| Crystal | Symmetry | System | Theory | Remark | Defect formation energy with E$_F$ halfway between the VBM and CBM [eV] |
|---|---|---|---|---|---|
| pseudobrookite-type MgO$_5$Ti$_2$ | - | Mg vacancy defect, in the growth that favours it most | r2SCAN with HSE06 band edges | - | 2.32 |
| ordered Mg$_{0.5}$Cd$_{0.5}$SiAs$_2$ | I-4 | O-for-As substitution, in the growth that favours it most | r2SCAN with HSE06 band edges | - | 2.64 |
| rutile O$_2$Sn | P4$_2$/mnm | Li-for-Sn substitution, in the growth that favours it most | r2SCAN with HSE06 band edges | further charges may be stable | 6.18 |
| MgPSeS2 | C2/m | Br on S's site, in the growth that favours it most | r2SCAN+rVV10 with HSE06 band edges | - | 1.53 |
| Cu2InGaO4 | P-3m1 | In vacancy, in the growth that favours it most | r2SCAN with HSE06 band edges | further charges may be stable | 3.41 |
| half-Heusler PtSbTb | - | N-for-Sb substitution, in the growth that favours it most | r2SCAN with HSE06 band edges | - | 4.12 |
| ordered BeSiAs$_{0.5}$P$_{1.5}$ | C2 | C-for-As substitution, in the growth that favours it most | r2SCAN with HSE06 band edges | - | 1.69 |
| wurtzite InAs | P63mc | O on As's site, in the growth that favours it most | r2SCAN+rVV10 with HSE06 band edges | - | 1.43 |
| BiSb$_3$Te$_6$ | R-3m | Bi vacancy defect, in the growth that favours it most | r2SCAN+rVV10 with HSE06 band edges | - | 0.10 |
| Ga2TeS4 | I4/m | S vacancy, in the growth that favours it most | r2SCAN+rVV10 with HSE06 band edges | - | 1.66 |
| Mg$_3$SeTe$_2$ | Cc | Te vacancy defect, site 4a at 0.39 0.25 0.64, in the growth that favours it most | r2SCAN+rVV10 with HSE06 band edges | further charges may be stable | 1.86 |
| SrHfSi3O9 | P-6c2 | P on Si's site, in the growth that favours it most | r2SCAN with HSE06 band edges | - | 0.38 |